When iron oxide (FeO) in Fm-3m, #225 is calculated with DFT (r2SCAN), the cell volume V (Z = 4) is 77.66 Å³.